DFT results

formula, space group, theory, result
tetragonal CaFeAsF, P4/nmm, DFT (r2SCAN), ΔE to next VB (same spin) 0.99 eV
tetragonal CaMg14CoO16, P4/mmm, r2SCAN+U, ΔE to next VB (same spin) 0.00 eV
orthorhombic Na2CeMnS4, Imma, DFT (r2SCAN), ΔE to next VB (same spin) 0.00 eV
spinel Co2GeO4, -, r2SCAN+U, ΔE to next VB (same spin) 0.12 eV
FrCoAlF6, Imma, r2SCAN+U, ΔE to next VB (same spin) 0.11 eV
Na2NpO3, C2/m, DFT (r2SCAN), ΔE to next VB (same spin) 0.00 eV
monoclinic Na3La2CeS6, C2/m, r2SCAN+rVV10, ΔE to next VB (same spin) 2.02 eV; E_VBM − E_VBM(opposite spin) 2.01 eV
orthorhombic NiSbO2, C2221, r2SCAN+U, ΔE to next VB (same spin) 0.11 eV